formula, space group, theory, result
AgIn₄, "I4/m, #87", DFT (PBEsol), volume of the unit cell (10 atoms) 232.6 Å³; volume per atom 23.26 Å³
YbNi2As2, I4/mmm, r2SCAN meta-GGA, volume of the unit cell (10 atoms) 158.9 Å³; volume per atom 15.89 Å³
Y₂₀Sn₁₂C, "P2/m, #10", r2SCAN meta-GGA, volume of the unit cell (33 atoms) 916.4 Å³
half-Heusler TaIrGe, -, rev-vdW-DF2, volume of the unit cell 217.1 Å³; number of formula units Z 4